Crystal & Space group & Case & Method & Remark & Result & measured \\
\hline
BiZnO2Cl & P4mm & - & PBEsol, harmonic & - & lowest optical phonon at Γ (negative if imaginary) by PBEsol 105 cm⁻¹; highest phonon at Γ without the LO shift by PBEsol 483 cm⁻¹; lowest phonon among the waves that double the cell (negative if imaginary) by PBEsol 27 cm⁻¹; most imaginary phonon (negative, or 0 if there is none) by PBEsol 0 cm⁻¹; top of the phonon spectrum by PBEsol 553 cm⁻¹; mean phonon frequency by PBEsol 242 cm⁻¹ & - \\
GeNbS4 & C2/m & - & r²SCAN & - & volume 20.6 Å³/atom & - \\
Zn3AsI3 & Amm2 & start: r²SCAN & G₀W₀@r2SCAN & - & least direct gap by G0W0 from r2SCAN 2.64 eV; excess of the least direct gap over the band gap by G0W0 from r2SCAN 0.00 eV & - \\
Cu₄Li₁₃Cl₉ & Cmmm, No. 65 & wavelength: 729, thickness: 10 & r²SCAN & - & redness a* 5; yellowness b* 10; chroma C* 11; share of sunlight that a flat surface absorbs 58 %; transmittance of daylight through a film 10 nm thick 58 %; width of the hyperbolic range of photon energy 0.99 eV & - \\
PtPd₂Li₃ & P3̄m1, No. 164 & - & phonons alone in r2SCAN, at 300 K & - & mean free path of electrons at 300 K in r2SCAN 31.9 nm & - \\
RuScSi (112̄1) & P6̄2m, No. 189 & - & RPBE & - & barrier to splitting gaseous N2 in RPBE 0.55 eV; barrier to splitting adsorbed N2 in RPBE 0.92 eV; transition-state energy for splitting N2 in RPBE 0.55 eV; adsorption energy of whole N2 in RPBE -0.37 eV; energy of N2's fragments side by side in RPBE -1.14 eV & - \\
NbSe2I2 & C2/m & - & optB86b-vdW & - & net moment 0.00 μB/atom & - \\
InKTe₂ & I4/mcm, No. 140 & - & GGA-PBE & - & density 4.69 g/cm³; energy above competing phases -62 meV/atom; cohesive energy 2.71 eV/atom & - \\
AlSrGeH (0001) & P3m1, No. 156 & - & r2SCAN+rVV10 & may be polar & surface energy 0.93 J/m2 & - \\
PtRhSBr5 & P-1 & - & r2SCAN+rVV10 & - & mean electron mass 1.67 m_e & - \\
LGSe (112̄0) & R3m, No. 160 & 16.2 Å slab & HSE & - & theoretical smallest direct gap 1.595 eV & bulk LiGaSe2 (Pna21): band gap 3.34 eV (single crystal, 298 K) \\
Sc3AlO6 & R3 & neutral F interstitial, 40-atom cell, from the pure elements & SevenNet-0 (machine-learned potential) & - & defect formation energy -0.20 eV & - \\